Computed values

## lithium copper nickel oxide (Li2CuNiO4) [C2/c]
HSE06 results
calculated E_g: 2.0 eV

## WSe2 [P-6m2], +1.5% biaxial strain in the (0001) plane
HSE06+D3 results
calculated E_g: 1.6 eV
experiment: unstrained WSe2 (2H, P63/mmc): band gap 1.2 eV (bulk, indirect)

## RbLiCrO4 [P63]
evGW@r²SCAN results
calculated E_g: 7.4 eV

## calcium hafnium nitride (CaHf4N5) [I4/m]
r2SCAN results
calculated E_g: 0.0 eV